DFT results

[PBEsol] TaCo6Ti5 intermetallic (Cmmm) (remark: doubtful): total spin moment per formula unit = 4.31 μB
[r2SCAN] LaTh2O4N (Imm2): total spin moment per formula unit = 0.00 μB
[r2SCAN] barium germanide BaGe5 (Imma): total spin moment per formula unit = 0.00 μB
[r2SCAN] In17Mo2O36RuW (P1): total spin moment per formula unit = 3.00 μB